Computed values

crystal & functional & remark & calculated band gap Eg of the slab [eV] \\
\hline
a-SiO2/largely crystalline HfO2 with an oxide layer holding 10.9×10¹⁴ V cations per cm² & r2SCAN with HSE06's opening & a learned potential made the glass; this method failed its lab check & 2.736 \\
amorphous SiO2/largely crystalline HfO2 stack with an Ti–Te oxide layer, 75% Ti and 25% Te & r2SCAN with HSE06's opening & a learned potential made the glass & 4.099 \\